Simulation summary

r2SCAN gives WB3 (tungsten triboride) (space group P-3m1) a cell volume (8 atoms) of 69.92 Å³ and a volume per atom of 8.740 Å³.

PET-MAD-S 1.6 (machine-learned potential) predicts that MgZn3S4 (space group I-42m) has a cell volume of 325.1 Å³, a number of formula units Z of 2 and a volume per atom of 20.32 Å³.

r2SCAN+rVV10 gives Na5WSbSe8 (space group C2) a volume of the unit cell (Z = 4) of 1649 Å³.

r2SCAN predicts that Al48TiGe11O96 (space group C2/m) has a volume of the unit cell (312 atoms) of 3092 Å³.

optB86b-vdW predicts that PbS5 (space group P21/m) has a volume of the conventional unit cell of 297.7 Å³, a number of atoms in the cell of 12 and a volume per atom of 24.81 Å³.

r2SCAN+rVV10 gives NpPd2Sb (space group Cm) a unit cell volume of 335.7 Å³ and a number of atoms in the cell of 16.

optB86b-vdW predicts that Mg6AgGa (space group I4/mmm) has a volume of the conventional unit cell of 328.7 Å³ and a number of formula units Z of 2.

PET-MAD-S 1.6 (machine-learned potential) predicts that CdIn2Se4 (cadmium indium selenide) (space group C2) has a unit cell volume of 410.4 Å³ and a number of atoms in the cell of 14.